DFT results

Ti6GeN in R-3m
functional: r2SCAN
magnitude of CQ(Ge): 30.9 MHz
maximum germanium nuclear quadrupole resonance (NQR) frequency: 5.15 MHz
EFG tensor eigenvalue Vzz for N: 0.56 ×10²¹ V/m²
EFG asymmetry parameter η at the N site: 0.00
magnitude of CQ(N): 0.278 MHz
maximum nitrogen nuclear quadrupole resonance (NQR) frequency: 0.209 MHz

Cu2Au2Sb in P4/mbm
functional: r2SCAN
lightness (L*): 85
a* value: 4
b*: 2
chroma in the CIE L*a*b* colour space: 4

Li4Al2GaBSe8 in C2
functional: TASK
harmonic average of the effective mass of holes over crystal directions: 0.632 m₀

Ti3CS3 in P21/m
functional: r2SCAN
lightness (L*): 68
a* value: 1
b*: 9
chroma in the CIE L*a*b* colour space: 9

TiTaSi2 in Immm
functional: rev-vdW-DF2
average DOS within approximately ±0.2 eV of the Fermi level: 0.461 states/eV per atom
⟨vF⟩: 5.613 10⁵ m/s

Co3O3(PO4) in R3m
functional: r²SCAN+U
cell volume per atom: 11.1 Å³/atom

CaMnTi2O6 in P42mc
functional: r²SCAN+U shifted to the HSE06 gap
n(0): 2.28
electronic contribution to the dielectric constant: 5.21
589 nm refractive index: 2.39
birefringence Δn at long wavelengths: 0.002
birefringence at 589 nm: 0.001
Abbe coefficient: 14

SnO in Pca21
functional: r²SCAN+rVV10 and r²SCAN
remark: signs depend on the cell's orientation
piezoelectric stress coefficient e15: -0.05 C/m2
piezoelectric stress coefficient e24: -0.04 C/m2
piezoelectric stress coefficient e31: 0.15 C/m2
piezoelectric stress coefficient e32: -0.15 C/m2
piezoelectric stress coefficient e33: 0.89 C/m2

LaCuGe2 in R-3m
functional: PET-OMat-S (machine-learned potential)
remark: without LO-TO splitting
highest optical phonon frequency at Γ: 194 1/cm

Mg6Cu2Ag in Immm
functional: r2SCAN
unscreened Drude plasma frequency ħω_p: 5.10 eV
minimum principal-axis bare plasma energy ħω_p,min: 4.77 eV
lowest plasmon energy: 10.66 eV
−ε′/ε″ (633 nm): 1.9
solar absorptance of an opaque sample: 16 %
daylight transmittance of a 10 nm film: 25 %

Sn4Ge7Pb in P3m1
functional: LDA
average DOS within approximately ±0.4 eV of the Fermi level: 0.182 states/eV per atom

SrZn2Al3 in P6/mmm
functional: r2SCAN
N(EF): 0.42 per eV per atom

ordered Cd0.5Zn0.5Se in R3m, In(Cd)
functional: r²SCAN+rVV10 with HSE06 band edges
donor level (0/+) above Ev: 1.71 eV
donor level (0/+) below Ec: 0.02 eV

SnSe2 in R-3m, under an applied pressure of 4.5 GPa
functional: r²SCAN+rVV10
relative change in volume ΔV/V0: -10.54 %

CaCuIn6 in P4/mmm
functional: r2SCAN
C11: 70.8 GPa
C12: 30.3 GPa
C13: 45.7 GPa
C33: 70.3 GPa
C44: 17.8 GPa
C66: 18.2 GPa

(130) Y3GaS surface in Cmcm, YGa termination above 2 Y
functional: r²SCAN+rVV10
out-of-plane displacement of outer yttrium atoms (positive away from the slab centre): -0.26 angstrom
out-of-plane displacement of outer gallium atoms (positive away from the slab centre): -0.22 angstrom